rhombohedral ZnSi4P4Br2 in R-3m by r²SCAN → cell volume V (hexagonal axes, Z = 3) 749.8 Å³
cubic ScAuZnIn in F-43m by r²SCAN → cell volume V 296.3 Å³, number of formula units Z 4